[r2SCAN meta-GGA] YbPdIn2 (space group Cmcm, #63), dilute Ni solute (remark: it replaces Pd): dissolution energy at saturation = 0.02 eV, volume difference relative to the pure host = -5.9 Å³ per solute atom
[r2SCAN meta-GGA] Zn2(BO3)Cl (space group R-3c, #167): main component Vzz of the EFG tensor at Cl = 17.4 ×10²¹ V/m², ηQ(Cl) = 0.00, modulus of the chlorine nuclear quadrupole coupling e²Qq/h = 34.3 MHz, highest ν_NQR(Cl) = 17.2 MHz
[r2SCAN meta-GGA] Cu5In (space group Cmmm): ΔHf = 0.02 eV per atom
[r2SCAN meta-GGA] Cr2FeIr (space group Pmmm, #47): site-projected magnetic moment of Fe = 3.01 μB, site-projected magnetic moment of Ir = 0.25 μB